Calculated properties

[r²SCAN] ordered Ir2ZnGa0.5Al0.5 (space group P4/mmm, #123): conventional cell volume (8 atoms) = 108.2 Å³
[r²SCAN] TiHfSb (space group I4/mmm, #139): volume of the conventional unit cell (Z = 4) = 248.7 Å³, volume per atom = 20.72 Å³
[r²SCAN] Ti4GeC2Se (space group P-6m2): unit cell volume (Z = 1) = 107.4 Å³
[r²SCAN] tungsten tetrachloride (WCl4) (space group C2/m, #12): cell volume = 495.6 Å³, number of atoms in the cell = 20
[r²SCAN] Ta3Nb3Au2 (space group R32, #155): unit cell volume (hexagonal axes) = 425.0 Å³, number of formula units Z = 3
[WC] Na2AlGaSe4 (space group I-42m): cell volume V = 359.1 Å³, number of atoms in the cell = 16
[r²SCAN] ZrIrPtIn (space group I-4m2, #119): volume of the conventional unit cell (8 atoms) = 138.7 Å³
[rigid-ion Morse (force field)] ordered Mg0.5Zn0.5O (space group R3m, #160): unit cell volume (hexagonal axes, 12 atoms) = 142.6 Å³, volume per atom = 11.88 Å³
[r²SCAN] hcp zinc: volume of the conventional unit cell = 28.71 Å³, number of atoms in the cell = 2
[r2SCAN+SOC] Cu7Al (space group Fm-3m, #225): unit-cell volume = 376.8 Å³, number of atoms in the cell = 32, volume per atom = 11.77 Å³
[GFN1-xTB (tight binding)] NbMo3S7Se (space group P3m1, #156) (remark: doubtful: it relaxed to a cell whose proportions differ from the given one's by over 8%): volume of the unit cell (Z = 1) = 210.8 Å³
[r²SCAN] ordered Ba0.25Sr0.75O (space group Pm-3m, #221): unit cell volume (8 atoms) = 147.0 Å³
[r²SCAN] L11 CoPt (space group R-3m): unit cell volume (hexagonal axes) = 80.34 Å³, number of atoms in the cell = 6
[r2SCAN+U+rVV10] BiCoMn2O6 (space group P4_2/n, #86): cell volume (Z = 4) = 422.8 Å³
[r²SCAN] Ta4Si3 (space group Pnma, #62): conventional cell volume = 871.9 Å³, number of atoms in the cell = 56, volume per atom = 15.57 Å³
[r2SCAN+rVV10] Y6AsP2Te3 (space group C2/m, #12): volume of the unit cell = 624.2 Å³, number of formula units Z = 2, volume per atom = 26.01 Å³
[GGA-PBEsol] platinum silicide (PtSi) (space group F-43m, #216): cell volume = 155.0 Å³, number of atoms in the cell = 8
[rev-vdW-DF2] SnBiSbS4 (space group R3m): unit-cell volume (hexagonal axes) = 517.1 Å³, number of formula units Z = 3, volume per atom = 24.62 Å³
[B3LYP] Li2Ti3Pd2AuTlAl2 (space group Imm2): unit-cell volume = 364.1 Å³, number of atoms in the cell = 22
[r²SCAN] PdGa12Al6 (space group R-3): volume of the conventional unit cell (hexagonal axes, 57 atoms) = 1040 Å³, volume per atom = 18.24 Å³
[GGA-PBE] Ni3In2Sb2 (space group C2/m, #12): unit-cell volume (Z = 2) = 258.3 Å³, volume per atom = 18.45 Å³
[rev-vdW-DF2] blue vitriol (CuSO4·5H2O): volume of the conventional unit cell (Z = 2) = 362.0 Å³
[HSEsol] Th2S3-type titanium(III) oxide: conventional cell volume = 173.4 Å³, number of formula units Z = 4
[HSEsol] BaAg4Te3 (space group P4/mmm, #123): unit cell volume = 213.6 Å³, number of formula units Z = 1
[r²SCAN] HfPd3 (space group P6_3/mmc, #194): cell volume (Z = 2) = 126.1 Å³
[r²SCAN] ScRh4Tl4 (space group R-3m, #166): conventional cell volume (hexagonal axes) = 512.2 Å³, number of formula units Z = 3, volume per atom = 18.97 Å³
[PET-OMat-S (machine-learned potential)] L12 PtPd3 (space group Pm-3m, #221): unit-cell volume (4 atoms) = 61.30 Å³
[PBE0] MgZnSn2P3Sb (space group P1): volume of the conventional unit cell (8 atoms) = 206.4 Å³
[SevenNet-0 (machine-learned potential)] AgCrS2 (space group R3m): unit cell volume (hexagonal axes, 12 atoms) = 222.5 Å³, volume per atom = 18.54 Å³
[PET-OMat-S (machine-learned potential)] Cs2CuNiAs2 (space group P1): unit cell volume (6 atoms) = 188.6 Å³, volume per atom = 31.44 Å³
[r²SCAN] zircon-type yttrium arsenate (space group I4_1/amd, #141): cell volume = 314.4 Å³, number of atoms in the cell = 24
[GGA-PBEsol] TiCd2 (space group P6/mmm): volume of the conventional unit cell = 56.34 Å³, number of formula units Z = 1